{"compound": "Ag₂HgSnS₄", "space_group": "#121", "system": "electrons in the conduction band", "method": "HSE06 + spin-orbit coupling", "highest power factor over relaxation time (300 K) [×10¹⁰ W/(m K² s)]": 1.4, "highest power factor over relaxation time (600 K) [×10¹⁰ W/(m K² s)]": 3.9, "highest power factor over relaxation time (900 K) [×10¹⁰ W/(m K² s)]": 7.1}